Calculated properties

ZnSnSbAs (space group R3m), conduction electrons
functional: r2SCAN + spin-orbit coupling
remark: The undoped crystal's own electrons and holes change the coefficient by 10 μV/K or more up to 10¹⁹ per cm³ at 300 K, up to 10¹⁹ at 600 K and up to 10²⁰ at 900 K, and the second set's often at heavier doping and lower temperature too. Those values hang on the overlap, and on giving electrons and holes the same relaxation time. r2SCAN can close a real gap. HSE06 gives these bands a gap of 0.24 eV
thermopower S with 1e+18 carriers/cm³ at room temperature: -63 μV K⁻¹
thermopower S with 1e+19 carriers/cm³ at room temperature: -137 μV K⁻¹
thermopower S with 1e+20 carriers/cm³ at room temperature: -66 μV K⁻¹

La2CuAlS5 (space group Cmc21), holes
functional: r2SCAN + spin-orbit coupling
thermopower S with 1e+18 carriers/cm³ at room temperature: 519 μV K⁻¹
thermopower S with 1e+19 carriers/cm³ at room temperature: 323 μV K⁻¹
thermopower S with 1e+20 carriers/cm³ at room temperature: 146 μV K⁻¹
thermopower S with 1e+21 carriers/cm³ at room temperature: 59 μV K⁻¹

chalcopyrite InGaSb2, conduction electrons
functional: r2SCAN + spin-orbit coupling
remark: The undoped crystal's own electrons and holes change the coefficient by 10 μV/K or more up to 10¹⁸ per cm³ at 600 K and up to 10¹⁹ at 900 K, and the second set's often at heavier doping and lower temperature too. Those values hang on the gap, and on giving electrons and holes the same relaxation time. r2SCAN usually makes a gap too narrow. HSE06 gives these bands a gap of 0.39 eV
thermopower S with 1e+18 carriers/cm³ at room temperature: -61 μV K⁻¹
thermopower S with 1e+19 carriers/cm³ at room temperature: -65 μV K⁻¹

BaSnTeO6 (space group P-31c), holes in the valence band
functional: r2SCAN + spin-orbit coupling
remark: The holes are so heavy that they may hop rather than move in bands, which the calculation assumes
thermopower S with 1e+18 carriers/cm³ at room temperature: 779 μV K⁻¹
thermopower S with 1e+19 carriers/cm³ at room temperature: 580 μV K⁻¹
thermopower S with 1e+20 carriers/cm³ at room temperature: 382 μV K⁻¹
thermopower S with 1e+21 carriers/cm³ at room temperature: 185 μV K⁻¹

Ag2BeSiTe4 (space group I-4), conduction electrons
functional: r2SCAN + spin-orbit coupling
thermopower S with 1e+18 carriers/cm³ at room temperature: -424 μV K⁻¹
thermopower S with 1e+19 carriers/cm³ at room temperature: -232 μV K⁻¹
thermopower S with 1e+20 carriers/cm³ at room temperature: -84 μV K⁻¹
thermopower S with 1e+21 carriers/cm³ at room temperature: -38 μV K⁻¹

Mg3Zr2TiN6 (space group C2/m), conduction electrons
functional: HSE06 + spin-orbit coupling
thermopower S with 1e+18 carriers/cm³ at room temperature: -490 μV K⁻¹
thermopower S with 1e+19 carriers/cm³ at room temperature: -298 μV K⁻¹
thermopower S with 1e+20 carriers/cm³ at room temperature: -131 μV K⁻¹
thermopower S with 1e+21 carriers/cm³ at room temperature: -37 μV K⁻¹

GaAl3N4 (space group Cm), holes in the valence band
functional: r2SCAN + spin-orbit coupling
thermopower S with 1e+18 carriers/cm³ at room temperature: 567 μV K⁻¹
thermopower S with 1e+19 carriers/cm³ at room temperature: 371 μV K⁻¹
thermopower S with 1e+20 carriers/cm³ at room temperature: 194 μV K⁻¹
thermopower S with 1e+21 carriers/cm³ at room temperature: 98 μV K⁻¹

BaZn(BO3)F (space group P-6), holes in the valence band
functional: HSE06 + spin-orbit coupling
thermopower S with 1e+18 carriers/cm³ at room temperature: 672 μV K⁻¹
thermopower S with 1e+19 carriers/cm³ at room temperature: 474 μV K⁻¹
thermopower S with 1e+20 carriers/cm³ at room temperature: 283 μV K⁻¹
thermopower S with 1e+21 carriers/cm³ at room temperature: 129 μV K⁻¹

NaSr3Be3(BO3)3F4 (space group R3m), conduction electrons
functional: r2SCAN + spin-orbit coupling
thermopower S with 1e+18 carriers/cm³ at room temperature: -413 μV K⁻¹
thermopower S with 1e+19 carriers/cm³ at room temperature: -221 μV K⁻¹
thermopower S with 1e+20 carriers/cm³ at room temperature: -73 μV K⁻¹

LaAg3Se3 (space group R-3), electrons
functional: HSE06 + spin-orbit coupling
thermopower S with 1e+18 carriers/cm³ at room temperature: -287 μV K⁻¹
thermopower S with 1e+19 carriers/cm³ at room temperature: -117 μV K⁻¹
thermopower S with 1e+20 carriers/cm³ at room temperature: -32 μV K⁻¹

Sr2In2O5 (space group C2/m), holes
functional: r2SCAN + spin-orbit coupling
thermopower S with 1e+18 carriers/cm³ at room temperature: 680 μV K⁻¹
thermopower S with 1e+19 carriers/cm³ at room temperature: 482 μV K⁻¹
thermopower S with 1e+20 carriers/cm³ at room temperature: 286 μV K⁻¹
thermopower S with 1e+21 carriers/cm³ at room temperature: 114 μV K⁻¹

Ca2ScTaO6 (space group P21/c), conduction electrons
functional: HSE06 + spin-orbit coupling
thermopower S with 1e+18 carriers/cm³ at room temperature: -485 μV K⁻¹
thermopower S with 1e+19 carriers/cm³ at room temperature: -292 μV K⁻¹
thermopower S with 1e+20 carriers/cm³ at room temperature: -140 μV K⁻¹
thermopower S with 1e+21 carriers/cm³ at room temperature: -81 μV K⁻¹

SrY2GeN4 (space group Cmcm), conduction electrons
functional: r2SCAN + spin-orbit coupling
thermopower S with 1e+18 carriers/cm³ at room temperature: -410 μV K⁻¹
thermopower S with 1e+19 carriers/cm³ at room temperature: -220 μV K⁻¹
thermopower S with 1e+20 carriers/cm³ at room temperature: -75 μV K⁻¹
thermopower S with 1e+21 carriers/cm³ at room temperature: -27 μV K⁻¹

Sr2CrN3 (space group P-1), conduction electrons
functional: HSE06 + spin-orbit coupling
thermopower S with 1e+18 carriers/cm³ at room temperature: -575 μV K⁻¹
thermopower S with 1e+19 carriers/cm³ at room temperature: -378 μV K⁻¹
thermopower S with 1e+20 carriers/cm³ at room temperature: -192 μV K⁻¹
thermopower S with 1e+21 carriers/cm³ at room temperature: -59 μV K⁻¹

InAlP2 (space group P-4m2), holes
functional: r2SCAN + spin-orbit coupling
thermopower S with 1e+18 carriers/cm³ at room temperature: 488 μV K⁻¹
thermopower S with 1e+19 carriers/cm³ at room temperature: 297 μV K⁻¹
thermopower S with 1e+20 carriers/cm³ at room temperature: 133 μV K⁻¹
thermopower S with 1e+21 carriers/cm³ at room temperature: 52 μV K⁻¹

Au2SbS2 (space group C2/m), holes in the valence band
functional: r2SCAN + spin-orbit coupling
remark: The undoped crystal's own electrons and holes change the coefficient by 10 μV/K or more up to 10¹⁸ per cm³ at 600 K and up to 10¹⁹ at 900 K, and the second set's often at heavier doping and lower temperature too. Those values, of which some even have their sign reversed, hang on the gap, and on giving electrons and holes the same relaxation time. r2SCAN usually makes a gap too narrow. HSE06 gives these bands a gap of 1.18 eV
thermopower S with 1e+18 carriers/cm³ at room temperature: 519 μV K⁻¹
thermopower S with 1e+19 carriers/cm³ at room temperature: 327 μV K⁻¹
thermopower S with 1e+20 carriers/cm³ at room temperature: 176 μV K⁻¹
thermopower S with 1e+21 carriers/cm³ at room temperature: 81 μV K⁻¹

Ba2CaSeO6 (space group Fm-3m), conduction electrons
functional: r2SCAN + spin-orbit coupling
thermopower S with 1e+18 carriers/cm³ at room temperature: -415 μV K⁻¹
thermopower S with 1e+19 carriers/cm³ at room temperature: -224 μV K⁻¹
thermopower S with 1e+20 carriers/cm³ at room temperature: -76 μV K⁻¹
thermopower S with 1e+21 carriers/cm³ at room temperature: -48 μV K⁻¹

MoP4 (space group C2/c), electrons
functional: r2SCAN + spin-orbit coupling
remark: The undoped crystal's own electrons and holes change the coefficient by 10 μV/K or more up to 10²⁰ per cm³ at 300 K, up to 10²⁰ at 600 K and up to 10²¹ at 900 K, and the second set's often at heavier doping and lower temperature too. Those values hang on the overlap, and on giving electrons and holes the same relaxation time. r2SCAN can close a real gap. HSE06 gives these bands a gap of 0.03 eV
thermopower S with 1e+18 carriers/cm³ at room temperature: -15 μV K⁻¹
thermopower S with 1e+19 carriers/cm³ at room temperature: -16 μV K⁻¹
thermopower S with 1e+20 carriers/cm³ at room temperature: -26 μV K⁻¹
thermopower S with 1e+21 carriers/cm³ at room temperature: -32 μV K⁻¹

Dy2CdGe2 (space group P4/mbm), holes in the valence band
functional: r2SCAN + spin-orbit coupling
remark: The undoped crystal's own electrons and holes change the coefficient by 10 μV/K or more up to 10²¹ per cm³ at 300 K, up to 10²¹ at 600 K and up to 10²¹ at 900 K, and the second set's often at heavier doping and lower temperature too. Those values hang on the overlap, and on giving electrons and holes the same relaxation time. r2SCAN can close a real gap. In the DFT code and without spin-orbit coupling, HSE06 gives these bands no gap
thermopower S with 1e+18 carriers/cm³ at room temperature: 0 μV K⁻¹
thermopower S with 1e+19 carriers/cm³ at room temperature: 0 μV K⁻¹
thermopower S with 1e+20 carriers/cm³ at room temperature: 0 μV K⁻¹
thermopower S with 1e+21 carriers/cm³ at room temperature: 0 μV K⁻¹

MgGa2TiO6 (space group R3), electrons
functional: HSE06 + spin-orbit coupling
thermopower S with 1e+18 carriers/cm³ at room temperature: -785 μV K⁻¹
thermopower S with 1e+19 carriers/cm³ at room temperature: -587 μV K⁻¹
thermopower S with 1e+20 carriers/cm³ at room temperature: -389 μV K⁻¹
thermopower S with 1e+21 carriers/cm³ at room temperature: -197 μV K⁻¹

SrBi2Ta2O9 (space group Cmc21), conduction electrons
functional: r2SCAN + spin-orbit coupling
thermopower S with 1e+18 carriers/cm³ at room temperature: -542 μV K⁻¹
thermopower S with 1e+19 carriers/cm³ at room temperature: -344 μV K⁻¹
thermopower S with 1e+20 carriers/cm³ at room temperature: -155 μV K⁻¹
thermopower S with 1e+21 carriers/cm³ at room temperature: -51 μV K⁻¹

Ca2HfS4 (space group Cmmm), holes in the valence band
functional: HSE06 + spin-orbit coupling
thermopower S with 1e+18 carriers/cm³ at room temperature: 467 μV K⁻¹
thermopower S with 1e+19 carriers/cm³ at room temperature: 275 μV K⁻¹
thermopower S with 1e+20 carriers/cm³ at room temperature: 130 μV K⁻¹
thermopower S with 1e+21 carriers/cm³ at room temperature: 83 μV K⁻¹

RuAsP (space group Pmn21), conduction electrons
functional: HSE06 + spin-orbit coupling
thermopower S with 1e+18 carriers/cm³ at room temperature: -481 μV K⁻¹
thermopower S with 1e+19 carriers/cm³ at room temperature: -290 μV K⁻¹
thermopower S with 1e+20 carriers/cm³ at room temperature: -130 μV K⁻¹
thermopower S with 1e+21 carriers/cm³ at room temperature: -33 μV K⁻¹

Ba2ZnTeO6 (space group Fm-3m), electrons
functional: r2SCAN + spin-orbit coupling
thermopower S with 1e+18 carriers/cm³ at room temperature: -311 μV K⁻¹
thermopower S with 1e+19 carriers/cm³ at room temperature: -134 μV K⁻¹
thermopower S with 1e+20 carriers/cm³ at room temperature: -36 μV K⁻¹